Computed values

[hybrid DFT (HSE06)] h-boron nitride (P6₃/mmc), carbon–carbon defect pair (C_B–C_N): pairing energy (energy cost of separating the pair) for C_B⁺ + C_N⁰ ⇌ (C_B-C_N)⁺ = 1.01 eV, pairing energy (energy cost of separating the pair) for C_B⁺ + C_N⁻ ⇌ (C_B-C_N)⁰ = 2.87 eV, pairing energy (energy cost of separating the pair) for C_B⁰ + C_N⁻ ⇌ (C_B-C_N)⁻ = 1.16 eV
[DFT (r2SCAN)] LaScIn₆ (P4/mmm): interband contribution to ε_2 at 3 eV = 9.4, interband contribution to ε_2 at 5 eV = 7.4
[r2SCAN+rVV10] Bi₄Sb₃Te (Pm), (100) facet, SbTe termination above Bi and, on the other side, 2 Bi termination above 2 Sb: mean E_surf = 0.37 J m-2, directionally averaged mean tensile surface stress f = 1.0 N/m
[r2SCAN+rVV10] CaGeI4 (C2/m): exfoliation energy per unit area = 11.7 meV/Å^2, exfoliation energy E_exf = 64 meV per atom, monolayer IP = 6.35 eV
[r2SCAN+D3(BJ)] InSb₃Se₂Te₄ (R3m), at the lattice parameters of BiSb₃Se₂Te₄: min. optical phonon freq. at Γ (imag. as negative) = 12.60 cm⁻¹
[DFT (r2SCAN)] gamma-LiAlSiO₄ (remark: without LO-TO splitting): ω_max(Γ) = 1099 cm⁻¹
[r2SCAN+rVV10] Bi₃ScS₆ (P2₁/m): formation energy from the elements = -0.81 eV per atom
[DFT (r2SCAN)] CaMg₄Au₅ (P4/mmm): unscreened intraband plasma energy = 7.43 eV, minimum principal-axis bare plasma energy ħω_p,min = 5.86 eV, lowest plasmon energy ħω_pl = 8.58 eV, −ε′/ε″ (633 nm) = 1.3, solar absorptivity of the opaque material = 18 %, light transmittance τ_v of a 10 nm layer = 26 %
[DFT (r2SCAN)] BaAl₃Ge (I4mm): absorptive part ε_2 of the interband dielectric function averaged from 800 to 2500 nm = 28
[DFT (PBEsol)] TiPd₅Sb (P4/mmm): min. optical phonon freq. at Γ (imag. as negative) = 101.5 cm⁻¹, basal-plane resistivity due to electron-phonon scattering at room temperature = 41.02 μΩ cm, c-axis electron-phonon resistivity at room temperature = 70.67 μΩ cm, λ_e-ph = 0.188, conduction-electron mean free path at room temperature = 8.822 nm
[DFT (r2SCAN)] Ba₂TiTaS₆ (R3̄m): energy above the convex hull = 30 meV per atom, atomisation energy per atom = 5.30 eV per atom, volumetric mass density = 4.97 g cm⁻³, energy of formation including the spin-orbit interaction = -1.850 eV per atom
[r2SCAN+U] NpAmO₃ (Pnma): energy above the convex hull = 22 meV per atom, volumetric mass density = 11.17 g cm⁻³